Calculated properties

Formula & Symmetry & Method & Result \\
\hline
TcGe & P2$_{1}$3, no. 198 & r2SCAN & unit cell volume 116.0 Å³; number of atoms in the cell 8 \\
InPb & Pm-3m & PBE & unit cell volume 59.13 Å³; number of formula units Z 1; volume per atom 29.56 Å³ \\